Calculated properties

formula; symmetry; theory; remark; enthalpy of formation [eV/atom]
Cu₂ZnGa₂Se₄S; Cm; PBEsol; -; -0.51
ZrV₃O₉; C2; r²SCAN+U; -; -2.65
IrPtCuAl6; P4mm; LDA; doubtful: it includes the strain energy of another functional's geometry; -0.43
KCeAlS4; P21/m; r²SCAN+rVV10; -; -1.69
Zr₂CuGe₂; C2/m; r2SCAN; -; -0.72
Cu₅NiSn₂; I4/mmm; PET-OMat-S (machine-learned potential); -; 0.00
ZrNb₂CN₂; Imm2; PET-OMat-S (machine-learned potential); -; -1.08
Na₂CaSiSe₄; I4̄2m; MACE-MPA-0 (machine-learned potential); -; -1.12